Simulation summary

A neutral Ar interstitial in CsNa₂Bi (R3̄m, #166) (32-atom cell, chemical potentials of the pure elements) was studied in r2SCAN+D4, where its energy of formation equals 0.52 eV. Within HSE06, a neutral K vacancy in KCuH2 (I-42d) (32-atom cell, from the pure elements) (remark: doubtful: it includes the strain energy of another functional's geometry) is found to have an energy of formation of 1.76 eV. A neutral Ca vacancy defect in magnetoplumbite-type calcium hexaluminate (in the calcium-rich limit) was studied in r²SCAN, where its energy of formation equals 9.80 eV. Within SOGGA11, a neutral La interstitial in La3Pt4Ge2Si2 (Immm) (33-atom cell, from the pure elements) (remark: doubtful: it includes the strain energy of another functional's geometry) is found to have an energy of formation of 2.25 eV. Within r2SCAN+rVV10, a neutral Ag vacancy defect in AgMg₂InSe₄ (I4̄2m, #121) (in the silver-rich limit) is found to have an energy of formation of 1.41 eV. Within HSE06, a neutral Cu-on-Ag antisite (site 1 of 4) in Ag₇Cu (P1̄, #2) (24-atom supercell, Cu-rich conditions) (remark: doubtful: it includes the strain energy of another functional's geometry) is found to have an energy of formation of 0.20 eV. A neutral Au vacancy in LaAuGe (P63mc) (Au-rich) was studied in r²SCAN, where its energy of formation equals 1.48 eV. Within MS0, a neutral Au vacancy defect in ZrAuGa₂ (P4/mmm, #123) (32-atom cell, chemical potentials of the pure elements) (remark: doubtful: it includes the strain energy of another functional's geometry) is found to have an energy of formation of 1.87 eV. A neutral H interstitial in RbNaIrF6 (P312) (27-atom cell, from the pure elements) was studied in LDA (remark: doubtful: it includes the strain energy of another functional's geometry), where its energy of formation equals -0.76 eV. Within r²SCAN, a neutral P vacancy defect in EuRh₂P₂ (I4/mmm, #139) (in the phosphorus-rich limit) is found to have an energy of formation of 2.08 eV. A neutral P-on-Au antisite in La₂Pd₃AuP₄ (P4̄m2, #115) (40-atom cell, chemical potentials of the pure elements) was studied in r²SCAN, where its energy of formation equals 1.04 eV. Within r²SCAN, a neutral As vacancy defect in Mg₂AsN₃ (Cmc2₁, #36) (in the arsenic-rich limit) (remark: ends as N on As's site beside a vacancy of N) is found to have an energy of formation of 5.57 eV. A neutral Se vacancy defect (site 3 of 3) in Mg₄Zn₄S₅Se₃ (P3m1, #156) (48-atom cell, chemical potentials of the pure elements) was studied in HSE06 (remark: doubtful: it includes the strain energy of another functional's geometry), where its energy of formation equals 3.82 eV. A neutral Ba self-interstitial in BaSrZn₂ (P4/mmm, #123) (32-atom cell, chemical potentials of the pure elements) was studied in HSE06 (remark: doubtful: it includes the strain energy of another functional's geometry), where its energy of formation equals 2.03 eV. Within r²SCAN, a neutral Pb vacancy defect in La₄NiAu₃Pb₄ (P4̄3m, #215) (in the lead-rich limit) is found to have an energy of formation of 1.95 eV. Within r²SCAN, a neutral In vacancy defect (site 3 of 6) in In₃PAs₂ (P3m1, #156) (48-atom cell, chemical potentials of the pure elements) (remark: doubtful) is found to have an energy of formation of 3.75 eV. A neutral Y vacancy defect (site 2 of 2) in Y₂TeSe (R3m, #160) (28-atom cell, chemical potentials of the pure elements) was studied in BEEF-vdW (remark: doubtful: it includes the strain energy of another functional's geometry), where its energy of formation equals 1.33 eV. A neutral In vacancy defect (next to 3 Ca, 6 In and 3 Pd) in CaPdIn₄ (P2₁/m, #11) (24-atom cell, chemical potentials of the pure elements) was studied in LDA (remark: doubtful: it includes the strain energy of another functional's geometry), where its energy of formation equals 1.89 eV. A neutral N vacancy defect in Sr₈Mn₃N₈ (C2/m, #12) (in the nitrogen-rich limit) was studied in r²SCAN, where its energy of formation equals 2.13 eV. Within r2SCAN+SOC, a neutral La-on-Ru antisite in La₂RuAgC (P4/mmm, #123) (30-atom cell, chemical potentials of the pure elements) (remark: doubtful: it includes the strain energy of another functional's geometry) is found to have an energy of formation of 3.39 eV. Within r²SCAN, a neutral Sb vacancy defect (site 2 of 4) in In₅GaAs₂Sb₄ (P1, #1) (36-atom cell, chemical potentials of the pure elements) (remark: doubtful) is found to have an energy of formation of 2.31 eV. Within LDA, a neutral Ir-on-Te antisite in Zr6IrTe2 (P31m) (27-atom cell, from the pure elements) (remark: doubtful: it includes the strain energy of another functional's geometry) is found to have an energy of formation of 1.25 eV. A neutral Zn vacancy defect (site 2 of 3) in Mg₃CdZn₃O₇ (Cm, #8) (28-atom cell, chemical potentials of the pure elements) was studied in vdW-DF2 (remark: doubtful: it includes the strain energy of another functional's geometry), where its energy of formation equals 6.06 eV. A neutral Sr vacancy defect in SrCaIr₂Si₂ (P4mm, #99) (24-atom cell, chemical potentials of the pure elements) was studied in r²SCAN, where its energy of formation equals 2.41 eV. Within PBEsol, a neutral Ge vacancy defect (site 1 of 2) in Ge₄HfSnO₈ (P2/m, #10) (42-atom cell, chemical potentials of the pure elements) is found to have an energy of formation of 1.89 eV. A neutral Rh vacancy defect (next to 4 Ga and 4 Sc) in ScRh₄Ga₃ (Pmmm, #47) (32-atom cell, chemical potentials of the pure elements) was studied in HSE06 (remark: doubtful: it includes the strain energy of another functional's geometry), where its energy of formation equals 2.15 eV. Within PBEsol, a neutral As-on-Sn antisite in SnAs (I4mm) (32-atom cell, Sn-rich) is found to have an energy of formation of 0.62 eV. Within r²SCAN, a neutral Nb-on-Ba antisite (site 1 of 2) in Ba₂BiNbO₆ (R3, #146) (30-atom cell, chemical potentials of the pure elements) (remark: doubtful: the cells may differ in a second way, such as a distortion that only some of them made, so their differences needn't come from the stated change) is found to have an energy of formation of 1.96 eV. A neutral Ir vacancy defect in Ru₂IrSi₃ (P4/mmm, #123) (24-atom cell, chemical potentials of the pure elements) was studied in BEEF-vdW, where its energy of formation equals 0.60 eV. A neutral Po vacancy defect in Rb₅AuO₂Po (P4/mmm, #123) (36-atom cell, chemical potentials of the pure elements) was studied in vdW-DF-cx (remark: doubtful: it includes the strain energy of another functional's geometry), where its energy of formation equals 4.55 eV. A neutral Zn vacancy defect (site 4 of 5) in Sr₂Zn₇Al (P4̄m2, #115) (30-atom cell, chemical potentials of the pure elements) was studied in PBEsol (remark: doubtful: it relaxed to a cell whose proportions differ from the given one's by over 8%), where its energy of formation equals 1.07 eV. Within r²SCAN, a neutral O vacancy defect in V₂SiO₅ (I4₁/amd, #141) (in the oxygen-rich limit) is found to have an energy of formation of 5.77 eV.